r2SCAN+rVV10 predicts that amorphous Si29Sn29In26Zn16 oxide (remark: a learned potential made the glass) has a specific heat capacity in the harmonic approximation at 500 K of 0.529 J/(g K) and a specific heat capacity in the harmonic approximation at 600 K of 0.551 J/(g K).

r2SCAN+rVV10 gives amorphous C60Si31H9 at 2.423 g/cm³ (remark: a learned potential made the glass) a specific heat capacity in the harmonic approximation at 100 K of 0.179 J/(g K), a specific heat capacity in the harmonic approximation at 150 K of 0.346 J/(g K), a specific heat capacity in the harmonic approximation at 200 K of 0.509 J/(g K), a specific heat capacity in the harmonic approximation at 250 K of 0.655 J/(g K), a specific heat capacity in the harmonic approximation at room temperature of 0.780 J/(g K) and a specific heat capacity in the harmonic approximation at 400 K of 0.976 J/(g K).

r2SCAN+rVV10 predicts that amorphous indium-antimony-tellurium (19 at.% In, 49 at.% Sb and 32 at.% Te) (remark: a learned potential made the glass) has a specific heat capacity in the harmonic approximation at 100 K of 0.172 J/(g K), a specific heat capacity in the harmonic approximation at 150 K of 0.188 J/(g K), a specific heat capacity in the harmonic approximation at 200 K of 0.195 J/(g K), a specific heat capacity in the harmonic approximation at 250 K of 0.198 J/(g K), a specific heat capacity in the harmonic approximation at room temperature of 0.200 J/(g K) and a specific heat capacity in the harmonic approximation at 400 K of 0.202 J/(g K).

r2SCAN+rVV10 predicts that amorphous (Ti0.6Zr0.4)O2 (remark: a learned potential made the glass) has a specific heat capacity in the harmonic approximation at 500 K of 0.680 J/(g K) and a specific heat capacity in the harmonic approximation at 600 K of 0.705 J/(g K).

r²SCAN gives amorphous Fe63B14Co13Ta10 (remark: a learned potential made the glass) a specific heat capacity in the harmonic approximation at 100 K of 0.197 J/(g K), a specific heat capacity in the harmonic approximation at 150 K of 0.270 J/(g K), a specific heat capacity in the harmonic approximation at 200 K of 0.311 J/(g K), a specific heat capacity in the harmonic approximation at 250 K of 0.335 J/(g K), a specific heat capacity in the harmonic approximation at room temperature of 0.351 J/(g K) and a specific heat capacity in the harmonic approximation at 400 K of 0.369 J/(g K).

r2SCAN+rVV10 gives amorphous ITZO (Zn:Sn:In = 43:37:20) (remark: a learned potential made the glass) a specific heat capacity in the harmonic approximation at 500 K of 0.471 J/(g K) and a specific heat capacity in the harmonic approximation at 600 K of 0.485 J/(g K).

r²SCAN predicts that amorphous copper-niobium (72 at.% Cu and 28 at.% Nb) (remark: a learned potential made the glass; the alloy has partly unmixed) has a specific heat capacity in the harmonic approximation at 500 K of 0.340 J/(g K) and a specific heat capacity in the harmonic approximation at 600 K of 0.343 J/(g K).

r2SCAN+rVV10 predicts that amorphous Zn-Ge-Hf-Sn-O (cation ratio Zn:Ge:Hf:Sn = 49:22:17:12) (remark: a learned potential made the glass) has a specific heat capacity in the harmonic approximation at 100 K of 0.183 J/(g K), a specific heat capacity in the harmonic approximation at 150 K of 0.265 J/(g K), a specific heat capacity in the harmonic approximation at 200 K of 0.327 J/(g K), a specific heat capacity in the harmonic approximation at 250 K of 0.374 J/(g K), a specific heat capacity in the harmonic approximation at room temperature of 0.409 J/(g K) and a specific heat capacity in the harmonic approximation at 400 K of 0.453 J/(g K).

r²SCAN gives amorphous iron-molybdenum-boron (74 at.% Fe, 10 at.% Mo and 16 at.% B) (remark: a learned potential made the glass) a specific heat capacity in the harmonic approximation at 100 K of 0.221 J/(g K), a specific heat capacity in the harmonic approximation at 150 K of 0.310 J/(g K), a specific heat capacity in the harmonic approximation at 200 K of 0.363 J/(g K), a specific heat capacity in the harmonic approximation at 250 K of 0.395 J/(g K), a specific heat capacity in the harmonic approximation at room temperature of 0.415 J/(g K) and a specific heat capacity in the harmonic approximation at 400 K of 0.438 J/(g K).

r2SCAN+rVV10 gives amorphous Sn-Mg-Zr-Zn-O (cation ratio Sn:Mg:Zr:Zn = 42:30:20:8) (remark: a learned potential made the glass) a specific heat capacity in the harmonic approximation at 100 K of 0.180 J/(g K), a specific heat capacity in the harmonic approximation at 150 K of 0.282 J/(g K), a specific heat capacity in the harmonic approximation at 200 K of 0.362 J/(g K), a specific heat capacity in the harmonic approximation at 250 K of 0.421 J/(g K), a specific heat capacity in the harmonic approximation at room temperature of 0.464 J/(g K) and a specific heat capacity in the harmonic approximation at 400 K of 0.518 J/(g K).

r2SCAN+rVV10 gives amorphous Sn-In-Ga-Si-O (cation ratio Sn:In:Ga:Si = 35:26:24:15) (remark: a learned potential made the glass) a specific heat capacity in the harmonic approximation at 100 K of 0.173 J/(g K), a specific heat capacity in the harmonic approximation at 150 K of 0.259 J/(g K), a specific heat capacity in the harmonic approximation at 200 K of 0.326 J/(g K), a specific heat capacity in the harmonic approximation at 250 K of 0.378 J/(g K), a specific heat capacity in the harmonic approximation at room temperature of 0.417 J/(g K) and a specific heat capacity in the harmonic approximation at 400 K of 0.469 J/(g K).

r²SCAN predicts that amorphous Fe56B24Ta20 (remark: a learned potential made the glass) has a specific heat capacity in the harmonic approximation at 500 K of 0.334 J/(g K) and a specific heat capacity in the harmonic approximation at 600 K of 0.341 J/(g K).